{"compound": "C7H6As2", "space_group": "P21", "method": "HSE06+D3", "volume of the conventional unit cell [Å³]": 383.3, "number of formula units Z": 2, "volume per atom [Å³]": 12.78}
{"compound": "CaZnGa6", "space_group": "P4/mmm", "method": "HSE06 hybrid DFT", "volume of the conventional unit cell [Å³]": 154.8, "number of formula units Z": 1}
{"compound": "AuGa7", "space_group": "Fm-3m", "method": "PET-OMat-S (machine-learned potential)", "cell volume V [Å³]": 600.4, "number of atoms in the cell": 32, "volume per atom [Å³]": 18.76}
{"compound": "YbTe", "space_group": "Fm-3m", "method": "HSEsol", "conventional cell volume [Å³]": 251.1, "number of atoms in the cell": 8}
{"compound": "Co3Al4", "space_group": "C2/m", "method": "GGA-PBE", "conventional cell volume [Å³]": 199.4, "number of atoms in the cell": 14}
{"compound": "HfNbTi2O8", "space_group": "P2", "method": "MACE-MPA-0 (machine-learned potential)", "unit cell volume [Å³]": 154.7, "number of formula units Z": 1}
{"compound": "PbCa3O4", "space_group": "C2/m", "method": "GGA-PBE", "cell volume V (16 atoms) [Å³]": 243.6}
{"compound": "InNaO", "space_group": "P4/mmm", "method": "SevenNet-0 (machine-learned potential)", "cell volume V [Å³]": 52.15, "number of atoms in the cell": 3, "volume per atom [Å³]": 17.38}
{"compound": "Pb2HfZrO6", "space_group": "P4/mmm", "method": "r2SCAN meta-GGA", "unit cell volume [Å³]": 141.9, "number of formula units Z": 1}
{"compound": "SrZn2Al6", "space_group": "P4/mmm", "method": "r2SCAN meta-GGA", "unit-cell volume (Z = 1) [Å³]": 166.0}
{"compound": "hcp Zn", "space_group": "P63/mmc", "method": "DFT-LDA", "unit-cell volume (2 atoms) [Å³]": 27.24, "volume per atom [Å³]": 13.62}
{"compound": "HfZr2O6", "space_group": "I4/mmm", "method": "GGA-PBEsol", "volume of the unit cell [Å³]": 193.3, "number of formula units Z": 2}
{"compound": "Pb4Sn2P2O13", "space_group": "Imm2", "method": "GGA-PBEsol", "volume of the unit cell [Å³]": 520.0, "number of formula units Z": 2, "volume per atom [Å³]": 12.38}
{"compound": "Pb3Hg3Sb2WO14", "space_group": "P321", "method": "CHGNet 0.3.0 (machine-learned potential)", "unit cell volume (23 atoms) [Å³]": 416.4}
{"compound": "SnSb3Te6", "space_group": "Cm", "method": "rVV10", "conventional cell volume [Å³]": 678.0, "number of formula units Z": 2}
{"compound": "InAl4P2As3", "space_group": "R3m", "method": "PET-OMAD-S (machine-learned potential)", "volume of the conventional unit cell (hexagonal axes) [Å³]": 685.1, "number of atoms in the cell": 30}
{"compound": "Cs2SiGeH6", "space_group": "Pm", "method": "r2SCAN meta-GGA", "cell volume (10 atoms) [Å³]": 216.0, "volume per atom [Å³]": 21.60}
{"compound": "Ti2O(PO4)2·2H2O", "space_group": "P-1", "method": "r2SCAN+rVV10", "cell volume V [Å³]": 406.2, "number of formula units Z": 2}
{"compound": "BaMgTe2O6", "space_group": "Cmcm", "method": "r2SCAN meta-GGA", "unit cell volume (Z = 4) [Å³]": 641.6}
{"compound": "BaCaTe2", "space_group": "P4/nmm", "method": "r2SCAN+rVV10", "volume of the unit cell [Å³]": 303.6, "number of formula units Z": 2, "volume per atom [Å³]": 37.95}
{"compound": "BaSrZr2O6", "space_group": "Amm2", "method": "PET-OMAD-S (machine-learned potential)", "unit cell volume [Å³]": 287.4, "number of formula units Z": 2}
{"compound": "damiaoite (PtIn2)", "method": "HSE06 hybrid DFT", "unit cell volume (12 atoms) [Å³]": 262.5}
{"compound": "Cd3Zn2Se5", "space_group": "Cm", "method": "r2SCAN+D3(BJ)-ATM", "cell volume V [Å³]": 517.9, "number of formula units Z": 2}
{"compound": "scheelite-type LuAsO4", "method": "mBEEF", "volume of the conventional unit cell (Z = 4) [Å³]": 271.1, "volume per atom [Å³]": 11.29}